Computed values

We ran r2SCAN on cubic IrSbTe [P2_13] (absolute temperature 600 K) and found that its median mean free path Λ of thermal energy carriers is 36 nm, its median group speed of heat-conducting phonon modes is 2.4 km/s and its median relaxation time of heat-carrying phonons is 16 ps.